compound	space group	theory	result
PbZn4Sn3O12	R3c	r2SCAN+rVV10	cell volume (hexagonal axes) 1368 Å³; number of atoms in the cell 120
A15 Ta3Sb	-	GGA-PBE	volume of the unit cell 148.8 Å³; number of formula units Z 2
VFe	Pm-3m	GGA-PBE	volume of the unit cell (Z = 1) 23.86 Å³
In4P3Sb	#25	PET-MAD-S 1.6 (machine-learned potential)	cell volume 222.1 Å³; number of formula units Z 1; volume per atom 27.76 Å³
rock-salt GeS	Fm-3m	DFT-LDA	unit cell volume (Z = 4) 148.4 Å³
VMoSe2Te2	#156	PBE+D3(BJ)	conventional cell volume (Z = 1) 129.6 Å³
Zr4GaO2S	P-6m2	HSE	conventional cell volume 120.6 Å³; number of formula units Z 1
Fe3ScO6	#33	r²SCAN	cell volume V (Z = 4) 442.4 Å³
HfSi3O8	#12	GGA-PBEsol	unit cell volume 213.8 Å³; number of atoms in the cell 24
rhombohedral dibismuth triselenide	-	DFT-LDA	conventional cell volume (hexagonal axes, Z = 3) 418.4 Å³; volume per atom 27.89 Å³
PrPt3Si	#99	GGA-PBE	unit cell volume 93.90 Å³; number of atoms in the cell 5
bismuth tellurium bromide (BiTeBr)	#156	r²SCAN	unit cell volume 110.8 Å³; number of atoms in the cell 3
D0a TaNi3	-	GGA-PBEsol	volume of the conventional unit cell (8 atoms) 95.10 Å³; volume per atom 11.89 Å³
SrLaFeSnO6	#7	r2SCAN+U	unit cell volume (20 atoms) 256.2 Å³
IrCuAl4	#97	PET-MAD-S 1.6 (machine-learned potential)	cell volume (12 atoms) 181.7 Å³
K2PbClF6	#225	r²SCAN	conventional cell volume (Z = 4) 852.9 Å³
Zr3NbGa2C2	#164	GGA-PBEsol	volume of the unit cell (16 atoms) 254.6 Å³; volume per atom 15.92 Å³
Er2Fe2GeSe8	#36	GGA-PBE	unit cell volume 1236 Å³; number of atoms in the cell 52; volume per atom 23.76 Å³
CaLaO(O2)F	#8	r²SCAN	conventional cell volume (Z = 2) 177.1 Å³
LaIn2Ge2	#164	r2SCAN+SOC	conventional cell volume 130.6 Å³; number of formula units Z 1
rubidium tantalate (RbTaO3)	#99	r²SCAN	volume of the unit cell 81.05 Å³; number of atoms in the cell 5
CuZnSn2O6	#146	GGA-PBEsol	cell volume (hexagonal axes, Z = 3) 340.4 Å³; volume per atom 11.35 Å³
rock-salt titanium(IV) carbide	-	DFT-LDA	unit cell volume 77.13 Å³; number of formula units Z 4; volume per atom 9.642 Å³
LiPd2H	#164	r²SCAN	cell volume (4 atoms) 45.40 Å³; volume per atom 11.35 Å³
TaVN2	#44	GGA-PBE	volume of the conventional unit cell 79.06 Å³; number of formula units Z 2
Rb2KIrO6	#87	r²SCAN	conventional cell volume 345.4 Å³; number of atoms in the cell 20; volume per atom 17.27 Å³
wurtzite magnesium monosulfide	-	MACE-MPA-0 (machine-learned potential)	conventional cell volume (Z = 2) 92.77 Å³
FeCr2Se4	#12	r²SCAN	volume of the unit cell 224.2 Å³; number of formula units Z 2; volume per atom 16.01 Å³
Nb6Fe2CuNi	#42	GGA-PBEsol	unit-cell volume (40 atoms) 614.1 Å³; volume per atom 15.35 Å³
Zr2SnS5Se	P3m1	rVV10	cell volume 213.4 Å³; number of atoms in the cell 9
zinc-blende CdSe	F-43m	HSEsol	cell volume (Z = 4) 223.7 Å³
Ba2CaHf3O9	#38	PET-OMAD-S (machine-learned potential)	unit cell volume (Z = 2) 421.9 Å³